Simulation summary

At the HSE level, an aluminum–magnesium defect pair (Al_Si–Mg_Si) in quartz (silica) (P3₂21) (remark: the host may rearrange around Al_Si–Mg_Si(+2); the host may rearrange around Al_Si–Mg_Si(+1)) shows a (2+/+) level relative to the valence band maximum of 0.21 eV and a (2+/+) level's depth below the conduction band minimum of 7.57 eV.
According to r²SCAN, a disordered solid solution of Ir₀.₂₅Pt₀.₇₅Ge (Pnma) has a mixing enthalpy of -27.4 meV atom⁻¹, a regular solution parameter Ω of -0.292 eV per shared site, a ρ of 13.75 g/cc and an excess volume relative to Vegard's law of -0.7 %.
According to r²SCAN, HgIn₄P₄S (R3m) has a magnetization M of 0.00 μB per atom.
According to r²SCAN, Cu₃NbSeS₃ (R3m) has an optical dielectric constant of 6.35, an ε_ionic of 0.30, a refractive index n of 2.52, an optical birefringence of 0.017, a R (below Eg) of 0.186 and an αe of 25.8 Å³ per formula unit.
According to HSE, an aluminum–niobium defect pair (Al_Ti–Nb_Ti) in rutile titanium dioxide (P4₂/mnm) (remark: sensitive to the host's soft mode) has a magnetic moment (q = +2) of 2 μ_B, a magnetic moment (q = +1) of 1 μ_B, a magnetic moment (q = 0) of 0 μ_B and a magnetic moment (q = -1) of 1 μ_B.
At the vdW-DF3-opt1 level, MgGe₂HgTe₄ (P2/m) (with the lattice vectors of MgSn₂HgTe₄) shows a DOS within ~0.2 eV of EF of 0.281 states/eV per atom.
At the PBEsol + SOC level, SrAu3In3 (Pmmn) shows an a-axis plasma energy of 5.1 eV, a b-axis plasma energy of 4.1 eV and a c-axis plasma frequency of 3.8 eV.
At the DD-RSH-CAM level, silicon on the oxygen site (Si_O) in AgNCO (Cmcm) (1 of 8 replaced) shows a theoretical HOMO-LUMO gap of 1.848 eV, a net μ_spin per cell of 2 μ_B and a maximum site-projected spin moment of 0.399 μ_B.
At the r²SCAN+rVV10 level, Au₂TeSe (Cm) shows a principal EFG component Vzz at the Te site of -25.0 ×10²¹ V/m², an EFG asymmetry parameter η at the Te site of 0.24, a principal EFG component Vzz at the Se site of -9.14 ×10²¹ V/m² and an EFG asymmetry parameter η at the Se site of 0.41.
At the r²SCAN level, a magnesium–magnesium defect pair (Mg_Si–Mg_Si) in beta-silicon nitride shows a pairing energy for Mg_Si′ + Mg_Si′ ⇌ (Mg_Si–Mg_Si)′′ (isolated defects minus complex) of -0.17 eV and a pairing energy for Mg_Si′′ + Mg_Si′ ⇌ (Mg_Si–Mg_Si)′′′ (isolated defects minus complex) of -0.74 eV.
At the r²SCAN+rVV10 level, InPS₄(100) on an InGaAs₂(001) [zincblende (100)] substrate shows an interface separation energy of 0.33 J m-2, a shortest nearest-neighbour distance across the interface of 2.55 angstrom and an interfacial dipole of 0.39 eV.
According to SOGGA, GePb10C3 (R3m) has a DOS within ~0.4 eV of EF of 0.486 states/eV per atom.